At the r2SCAN meta-GGA level, MnRh2Te2Se2 [No. 12] shows an elastic stiffness constant C44 of 45.1 GPa, an elastic stiffness constant C55 of 37.1 GPa, an elastic stiffness constant C66 of 22.2 GPa, an elastic stiffness constant C15 of -26.6 GPa, an elastic stiffness constant C25 of 1.7 GPa and an elastic stiffness constant C35 of -14.7 GPa.
At the r2SCAN meta-GGA level, CaY2ZrAs4 [No. 10] shows an elastic stiffness constant C46 of 18.0 GPa.
According to r2SCAN meta-GGA, Ca3Zr2SnN6 [No. 12] has an elastic stiffness constant C44 of 105 GPa, an elastic stiffness constant C55 of 105 GPa, an elastic stiffness constant C66 of 116 GPa, an elastic stiffness constant C15 of 6.0 GPa, an elastic stiffness constant C25 of -6.4 GPa and an elastic stiffness constant C35 of 0.4 GPa.
At the r2SCAN meta-GGA level, Mn2C [Pbcn] shows an elastic stiffness constant C44 of 95.4 GPa, an elastic stiffness constant C55 of 89.1 GPa and an elastic stiffness constant C66 of 78.0 GPa.
According to r2SCAN meta-GGA, Zr3PdPt2Zn2In [Amm2] has an elastic stiffness constant C11 of 169 GPa, an elastic stiffness constant C12 of 128 GPa, an elastic stiffness constant C13 of 126 GPa, an elastic stiffness constant C22 of 230 GPa, an elastic stiffness constant C23 of 109 GPa and an elastic stiffness constant C33 of 226 GPa.
At the r2SCAN meta-GGA level, Hf2BN [No. 63] shows an elastic stiffness constant C44 of 156 GPa, an elastic stiffness constant C55 of 210 GPa and an elastic stiffness constant C66 of 138 GPa.
At the r2SCAN meta-GGA level, zirconium disilicide [No. 180] shows an elastic stiffness constant C11 of 270 GPa, an elastic stiffness constant C12 of 65.9 GPa, an elastic stiffness constant C13 of 49.1 GPa, an elastic stiffness constant C33 of 361 GPa and an elastic stiffness constant C44 of 88.5 GPa.
According to r2SCAN meta-GGA, Li2MgBr4 [No. 65] has an elastic stiffness constant C11 of 37.0 GPa, an elastic stiffness constant C12 of 14.1 GPa, an elastic stiffness constant C13 of 8.5 GPa, an elastic stiffness constant C22 of 37.2 GPa, an elastic stiffness constant C23 of 14.3 GPa and an elastic stiffness constant C33 of 56.2 GPa.
According to r2SCAN meta-GGA, YScO2S [P4mm] has an elastic stiffness constant C11 of 204 GPa, an elastic stiffness constant C12 of 63.8 GPa, an elastic stiffness constant C13 of 69.7 GPa, an elastic stiffness constant C33 of 156 GPa, an elastic stiffness constant C44 of 16.7 GPa and an elastic stiffness constant C66 of 83.3 GPa.
According to r2SCAN meta-GGA, Mg2ZnGa5 [Pbam] has an elastic stiffness constant C11 of 83.6 GPa, an elastic stiffness constant C12 of 56.0 GPa, an elastic stiffness constant C13 of 41.8 GPa, an elastic stiffness constant C22 of 84.8 GPa, an elastic stiffness constant C23 of 43.1 GPa and an elastic stiffness constant C33 of 95.2 GPa.
According to r2SCAN meta-GGA, Ag6SeSF2 [No. 1] has an elastic stiffness constant C44 of 14.4 GPa, an elastic stiffness constant C55 of 9.7 GPa, an elastic stiffness constant C66 of 3.0 GPa, an elastic stiffness constant C14 of -6.4 GPa, an elastic stiffness constant C15 of -1.1 GPa and an elastic stiffness constant C16 of 1.8 GPa.
At the r2SCAN meta-GGA level, YVB4 [Pbam] shows an elastic stiffness constant C44 of 221 GPa, an elastic stiffness constant C55 of 218 GPa and an elastic stiffness constant C66 of 228 GPa.
According to r2SCAN+rVV10, stannous sulfate [No. 2] has an elastic stiffness constant C24 of 4.5 GPa, an elastic stiffness constant C25 of 3.0 GPa, an elastic stiffness constant C26 of 2.0 GPa, an elastic stiffness constant C34 of -8.5 GPa, an elastic stiffness constant C35 of 11.5 GPa and an elastic stiffness constant C36 of -6.9 GPa.
According to r2SCAN meta-GGA, Ti3Nb3Au2 [No. 155] has an elastic stiffness constant C11 of 285 GPa, an elastic stiffness constant C12 of 113 GPa, an elastic stiffness constant C13 of 128 GPa, an elastic stiffness constant C33 of 263 GPa, an elastic stiffness constant C44 of 97.3 GPa and an elastic stiffness constant C14 of 20.4 GPa.
According to r2SCAN meta-GGA, CuAuSn [I4/mmm] has an elastic stiffness constant C11 of 138 GPa, an elastic stiffness constant C12 of 73.4 GPa, an elastic stiffness constant C13 of 88.5 GPa, an elastic stiffness constant C33 of 176 GPa, an elastic stiffness constant C44 of 35.7 GPa and an elastic stiffness constant C66 of 33.0 GPa.
At the r2SCAN+rVV10 level, Ba2RhZn [R3m] shows an elastic stiffness constant C11 of 47.7 GPa, an elastic stiffness constant C12 of 30.4 GPa, an elastic stiffness constant C13 of 6.4 GPa, an elastic stiffness constant C33 of 20.3 GPa, an elastic stiffness constant C44 of 1.9 GPa and an elastic stiffness constant C14 of -0.3 GPa.
At the r2SCAN+rVV10 level, C3H6O2 [No. 14] shows an elastic stiffness constant C46 of 1.4 GPa.
At the r2SCAN meta-GGA level, Sm4Mg7Ge6 [C2/m] shows an elastic stiffness constant C11 of 127 GPa, an elastic stiffness constant C12 of 39.2 GPa, an elastic stiffness constant C13 of 24.6 GPa, an elastic stiffness constant C22 of 134 GPa, an elastic stiffness constant C23 of 39.9 GPa and an elastic stiffness constant C33 of 125 GPa.
According to r2SCAN meta-GGA, La2Mg3Ni2In [No. 8] has an elastic stiffness constant C44 of 54.3 GPa, an elastic stiffness constant C55 of 37.3 GPa, an elastic stiffness constant C66 of 24.7 GPa, an elastic stiffness constant C15 of 1.5 GPa, an elastic stiffness constant C25 of 1.2 GPa and an elastic stiffness constant C35 of 0.1 GPa.
At the r2SCAN meta-GGA level, Sc3NiRh2Ga3 [No. 189] shows an elastic stiffness constant C11 of 161 GPa, an elastic stiffness constant C12 of 125 GPa, an elastic stiffness constant C13 of 114 GPa, an elastic stiffness constant C33 of 143 GPa and an elastic stiffness constant C44 of 65.9 GPa.
At the r2SCAN meta-GGA level, Mg2PSe [No. 65] shows an elastic stiffness constant C11 of 118 GPa, an elastic stiffness constant C12 of 19.1 GPa, an elastic stiffness constant C13 of 40.7 GPa, an elastic stiffness constant C22 of 108 GPa, an elastic stiffness constant C23 of 40.7 GPa and an elastic stiffness constant C33 of 105 GPa.
At the r2SCAN meta-GGA level, Mn24Fe5 [No. 42] shows an elastic stiffness constant C11 of 104 GPa, an elastic stiffness constant C12 of 68.0 GPa, an elastic stiffness constant C13 of 25.1 GPa, an elastic stiffness constant C22 of 119 GPa, an elastic stiffness constant C23 of 32.4 GPa and an elastic stiffness constant C33 of 176 GPa.
At the r2SCAN+rVV10 level, Rb2ZnTiS4 [Fddd] shows an elastic stiffness constant C44 of 5.9 GPa, an elastic stiffness constant C55 of 5.6 GPa and an elastic stiffness constant C66 of 13.8 GPa.
At the r2SCAN meta-GGA level, SrFeAl4 [No. 51] shows an elastic stiffness constant C11 of 138 GPa, an elastic stiffness constant C12 of 52.0 GPa, an elastic stiffness constant C13 of 15.7 GPa, an elastic stiffness constant C22 of 115 GPa, an elastic stiffness constant C23 of 36.5 GPa and an elastic stiffness constant C33 of 79.1 GPa.